Calculations on BiTaNb2S6 [P6322, hexagonal] (temperature: 300) with DFT (r2SCAN) yield a highest principal lattice thermal conductivity (LTC) at 300 K from an r2SCAN phonon BTE calculation of 6.85 W/m·K, an isotopically pure average lattice thermal conductivity at 300 K (r2SCAN, BTE) of 5.65 W/m·K, a Γ_4ph/Γ_total of heat-carrying phonons at 300 K (r2SCAN, BTE) of 5.7 %, a thermal-conductivity-weighted median phonon mean free path at 300 K from r2SCAN BTE calculations of 42.6 nm, a BTE-calculated LTC along the a axis at 300 K using r2SCAN of 6.85 W/m·K and a κ_lat,b (300 K, BTE, r2SCAN) of 6.85 W/m·K.
With r²SCAN+rVV10, we obtain for Mg4ZnO5 [C2/m, monoclinic] a highest principal lattice thermal conductivity (LTC) at 300 K from an r2SCAN phonon BTE calculation of 22.99 W/m·K and an increase in lattice thermal conductivity on isotopic purification at 300 K (dispersion-corrected r2SCAN) of 4.3 %.
With DFT (r2SCAN), we obtain for NaCl-type MgSe (temperature: 300, grain: 20) a highest principal lattice thermal conductivity (LTC) at 300 K from an r2SCAN phonon BTE calculation of 10.80 W/m·K, an isotopically pure average lattice thermal conductivity at 300 K (r2SCAN, BTE) of 11.17 W/m·K, a Γ_4ph/Γ_total of heat-carrying phonons at 300 K (r2SCAN, BTE) of 20.2 %, a thermal-conductivity-weighted median phonon mean free path at 300 K from r2SCAN BTE calculations of 86.9 nm, a BTE-calculated LTC along the a axis at 300 K using r2SCAN of 10.80 W/m·K and a κ_lat,b (300 K, BTE, r2SCAN) of 10.80 W/m·K.
With r²SCAN+rVV10, we obtain for BaSn2 [P-3m1, trigonal] (temperature: 300) (remark: without scattering by electrons; metallic, and in good metals electrons carry most of the heat; the lattice part leaves out scattering by electrons, so may be too high) a highest principal lattice thermal conductivity (LTC) at 300 K from an r2SCAN phonon BTE calculation of 9.78 W/m·K, an isotopically pure average lattice thermal conductivity at 300 K (r2SCAN, BTE) of 9.43 W/m·K, a BTE-calculated LTC along the a axis at 300 K using r2SCAN of 9.78 W/m·K, a κ_lat,b (300 K, BTE, r2SCAN) of 9.78 W/m·K and a c-axis lattice thermal conductivity at 300 K from the Boltzmann transport equation with r2SCAN of 8.28 W/m·K.
Calculations on AgCuZnSiTe4 [I-4] (temperature: 300) with r²SCAN+rVV10 yield a highest principal lattice thermal conductivity (LTC) at 300 K from an r2SCAN phonon BTE calculation of 3.53 W/m·K, an isotopically pure average lattice thermal conductivity at 300 K (r2SCAN, BTE) of 3.40 W/m·K, a Γ_4ph/Γ_total of heat-carrying phonons at 300 K (r2SCAN, BTE) of 18.3 %, a thermal-conductivity-weighted median phonon mean free path at 300 K from r2SCAN BTE calculations of 99.8 nm, a BTE-calculated LTC along the a axis at 300 K using r2SCAN of 3.53 W/m·K and a κ_lat,b (300 K, BTE, r2SCAN) of 3.53 W/m·K.
Calculations on GaSiO3 [P-31m, trigonal] with DFT (r2SCAN) yield a highest principal lattice thermal conductivity (LTC) at 300 K from an r2SCAN phonon BTE calculation of 49.65 W/m·K.
With DFT (r2SCAN), we obtain for ZnAlBS4 [I-4, tetragonal] a highest principal lattice thermal conductivity (LTC) at 300 K from an r2SCAN phonon BTE calculation of 16.36 W/m·K.
With r²SCAN+rVV10, we obtain for GdFeO3-type BaZrS3 a highest principal lattice thermal conductivity (LTC) at 300 K from an r2SCAN phonon BTE calculation of 2.11 W/m·K.
With DFT (r2SCAN), we obtain for CuHg2AlSe4 [I-4, tetragonal] a highest principal lattice thermal conductivity (LTC) at 300 K from an r2SCAN phonon BTE calculation of 0.81 W/m·K.
With r²SCAN+rVV10, we obtain for LiGe3SbTe5 [R3m] a highest principal lattice thermal conductivity (LTC) at 300 K from an r2SCAN phonon BTE calculation of 1.26 W/m·K.
With DFT (r2SCAN), we obtain for CuGa5Te8 [P-42m, tetragonal] a highest principal lattice thermal conductivity (LTC) at 300 K from an r2SCAN phonon BTE calculation of 5.05 W/m·K.
With DFT (r2SCAN), we obtain for AlTaN2 [P63/mmc, hexagonal] (temperature: 300) a highest principal lattice thermal conductivity (LTC) at 300 K from an r2SCAN phonon BTE calculation of 55.63 W/m·K, an isotopically pure average lattice thermal conductivity at 300 K (r2SCAN, BTE) of 48.80 W/m·K, a Γ_4ph/Γ_total of heat-carrying phonons at 300 K (r2SCAN, BTE) of 2.7 %, a thermal-conductivity-weighted median phonon mean free path at 300 K from r2SCAN BTE calculations of 74.3 nm, a BTE-calculated LTC along the a axis at 300 K using r2SCAN of 55.63 W/m·K and a κ_lat,b (300 K, BTE, r2SCAN) of 55.63 W/m·K.
With DFT (r2SCAN), we obtain for ZnSc2O4 [Fd-3m, cubic] a highest principal lattice thermal conductivity (LTC) at 300 K from an r2SCAN phonon BTE calculation of 15.31 W/m·K.
With DFT (r2SCAN), we obtain for YScSi2O4N2 [C2/c, monoclinic] (temperature: 300) a highest principal lattice thermal conductivity (LTC) at 300 K from an r2SCAN phonon BTE calculation of 13.35 W/m·K, an isotopically pure average lattice thermal conductivity at 300 K (r2SCAN, BTE) of 10.41 W/m·K, a Γ_4ph/Γ_total of heat-carrying phonons at 300 K (r2SCAN, BTE) of 2.7 %, a thermal-conductivity-weighted median phonon mean free path at 300 K from r2SCAN BTE calculations of 56.7 nm, a BTE-calculated LTC along the a axis at 300 K using r2SCAN of 9.89 W/m·K and a κ_lat,b (300 K, BTE, r2SCAN) of 8.10 W/m·K.
Calculations on Pr2IBrCl4 [Pm, monoclinic] with r²SCAN+rVV10 yield a highest principal lattice thermal conductivity (LTC) at 300 K from an r2SCAN phonon BTE calculation of 2.05 W/m·K.
With DFT (r2SCAN), we obtain for M-LiTa3O8 a highest principal lattice thermal conductivity (LTC) at 300 K from an r2SCAN phonon BTE calculation of 4.10 W/m·K.
With DFT (r2SCAN), we obtain for LuCuO2 [R-3m, rhombohedral] (temperature: 300, grain: 20) a highest principal lattice thermal conductivity (LTC) at 300 K from an r2SCAN phonon BTE calculation of 22.14 W/m·K, an isotopically pure average lattice thermal conductivity at 300 K (r2SCAN, BTE) of 20.41 W/m·K, a Γ_4ph/Γ_total of heat-carrying phonons at 300 K (r2SCAN, BTE) of 15.0 %, a thermal-conductivity-weighted median phonon mean free path at 300 K from r2SCAN BTE calculations of 168.1 nm, a BTE-calculated LTC along the a axis at 300 K using r2SCAN of 19.25 W/m·K and a κ_lat,b (300 K, BTE, r2SCAN) of 19.25 W/m·K.
With DFT (r2SCAN), we obtain for Ca2Si5N8 [Cc, monoclinic] (temperature: 300) a highest principal lattice thermal conductivity (LTC) at 300 K from an r2SCAN phonon BTE calculation of 7.65 W/m·K, an isotopically pure average lattice thermal conductivity at 300 K (r2SCAN, BTE) of 6.17 W/m·K, a Γ_4ph/Γ_total of heat-carrying phonons at 300 K (r2SCAN, BTE) of 10.4 %, a thermal-conductivity-weighted median phonon mean free path at 300 K from r2SCAN BTE calculations of 65.0 nm, a BTE-calculated LTC along the a axis at 300 K using r2SCAN of 6.37 W/m·K and a κ_lat,b (300 K, BTE, r2SCAN) of 4.51 W/m·K.
With DFT (r2SCAN), we obtain for MgCdSe2 [P-4m2, tetragonal] a highest principal lattice thermal conductivity (LTC) at 300 K from an r2SCAN phonon BTE calculation of 8.09 W/m·K.
With r²SCAN+rVV10, we obtain for MgGa2SnAs4 [I-42m, tetragonal] a highest principal lattice thermal conductivity (LTC) at 300 K from an r2SCAN phonon BTE calculation of 16.33 W/m·K.
Calculations on ZrSnO4 [Cmmm] (temperature: 300) with DFT (r2SCAN) yield a highest principal lattice thermal conductivity (LTC) at 300 K from an r2SCAN phonon BTE calculation of 39.34 W/m·K, an isotopically pure average lattice thermal conductivity at 300 K (r2SCAN, BTE) of 30.30 W/m·K, a Γ_4ph/Γ_total of heat-carrying phonons at 300 K (r2SCAN, BTE) of 3.8 %, a thermal-conductivity-weighted median phonon mean free path at 300 K from r2SCAN BTE calculations of 63.6 nm, a BTE-calculated LTC along the a axis at 300 K using r2SCAN of 25.33 W/m·K and a κ_lat,b (300 K, BTE, r2SCAN) of 23.68 W/m·K.
Calculations on Ba2CdSe3 [Pnma, orthorhombic] with r²SCAN+rVV10 yield a highest principal lattice thermal conductivity (LTC) at 300 K from an r2SCAN phonon BTE calculation of 1.94 W/m·K.
With DFT (r2SCAN), we obtain for Li2BeGeS4 [Pna21, orthorhombic] a highest principal lattice thermal conductivity (LTC) at 300 K from an r2SCAN phonon BTE calculation of 12.60 W/m·K.
Calculations on AlSbO4 [Cmmm, orthorhombic] (temperature: 300) with DFT (r2SCAN) yield a highest principal lattice thermal conductivity (LTC) at 300 K from an r2SCAN phonon BTE calculation of 58.38 W/m·K, an isotopically pure average lattice thermal conductivity at 300 K (r2SCAN, BTE) of 44.40 W/m·K, a Γ_4ph/Γ_total of heat-carrying phonons at 300 K (r2SCAN, BTE) of 2.5 %, a thermal-conductivity-weighted median phonon mean free path at 300 K from r2SCAN BTE calculations of 72.6 nm, a BTE-calculated LTC along the a axis at 300 K using r2SCAN of 27.74 W/m·K and a κ_lat,b (300 K, BTE, r2SCAN) of 45.66 W/m·K.
Calculations on zircon-type NbBO4 with DFT (r2SCAN) yield a highest principal lattice thermal conductivity (LTC) at 300 K from an r2SCAN phonon BTE calculation of 46.20 W/m·K.
With DFT (r2SCAN), we obtain for Ti3GeO8 [C222, orthorhombic] a highest principal lattice thermal conductivity (LTC) at 300 K from an r2SCAN phonon BTE calculation of 12.90 W/m·K.
Calculations on zinc-blende AlAs [F-43m] (temperature: 300) with DFT (r2SCAN) yield a highest principal lattice thermal conductivity (LTC) at 300 K from an r2SCAN phonon BTE calculation of 102.14 W/m·K, an isotopically pure average lattice thermal conductivity at 300 K (r2SCAN, BTE) of 102.14 W/m·K, a Γ_4ph/Γ_total of heat-carrying phonons at 300 K (r2SCAN, BTE) of 17.8 %, a thermal-conductivity-weighted median phonon mean free path at 300 K from r2SCAN BTE calculations of 413.7 nm, a BTE-calculated LTC along the a axis at 300 K using r2SCAN of 102.14 W/m·K and a κ_lat,b (300 K, BTE, r2SCAN) of 102.14 W/m·K. In experiments on it, the thermal conductivity is 0.9 W/(cm K) (300 K, lattice part).
With DFT (r2SCAN), we obtain for ZnBe4Te5 [I-4, tetragonal] (temperature: 300) a highest principal lattice thermal conductivity (LTC) at 300 K from an r2SCAN phonon BTE calculation of 22.03 W/m·K, an isotopically pure average lattice thermal conductivity at 300 K (r2SCAN, BTE) of 25.09 W/m·K, a Γ_4ph/Γ_total of heat-carrying phonons at 300 K (r2SCAN, BTE) of 6.3 %, a thermal-conductivity-weighted median phonon mean free path at 300 K from r2SCAN BTE calculations of 167.4 nm, a BTE-calculated LTC along the a axis at 300 K using r2SCAN of 21.86 W/m·K and a κ_lat,b (300 K, BTE, r2SCAN) of 21.86 W/m·K.
With DFT (r2SCAN), we obtain for Ba2WO5 [Pnma, orthorhombic] a highest principal lattice thermal conductivity (LTC) at 300 K from an r2SCAN phonon BTE calculation of 2.27 W/m·K.
With r²SCAN+rVV10, we obtain for Cd2GeSiAs4 [I-4] a highest principal lattice thermal conductivity (LTC) at 300 K from an r2SCAN phonon BTE calculation of 7.11 W/m·K.
Calculations on InGaTe2 [R3m, rhombohedral] (temperature: 300) with r²SCAN+rVV10 yield a highest principal lattice thermal conductivity (LTC) at 300 K from an r2SCAN phonon BTE calculation of 10.19 W/m·K, an isotopically pure average lattice thermal conductivity at 300 K (r2SCAN, BTE) of 7.38 W/m·K, a Γ_4ph/Γ_total of heat-carrying phonons at 300 K (r2SCAN, BTE) of 14.3 %, a thermal-conductivity-weighted median phonon mean free path at 300 K from r2SCAN BTE calculations of 76.6 nm, a BTE-calculated LTC along the a axis at 300 K using r2SCAN of 10.19 W/m·K and a κ_lat,b (300 K, BTE, r2SCAN) of 10.19 W/m·K.
Calculations on Sr4Se3S [Pm-3m, cubic] (temperature: 300, grain: 20) with r²SCAN+rVV10 yield a highest principal lattice thermal conductivity (LTC) at 300 K from an r2SCAN phonon BTE calculation of 9.89 W/m·K, an isotopically pure average lattice thermal conductivity at 300 K (r2SCAN, BTE) of 10.12 W/m·K, a Γ_4ph/Γ_total of heat-carrying phonons at 300 K (r2SCAN, BTE) of 10.0 %, a thermal-conductivity-weighted median phonon mean free path at 300 K from r2SCAN BTE calculations of 44.2 nm, a BTE-calculated LTC along the a axis at 300 K using r2SCAN of 9.89 W/m·K and a κ_lat,b (300 K, BTE, r2SCAN) of 9.89 W/m·K.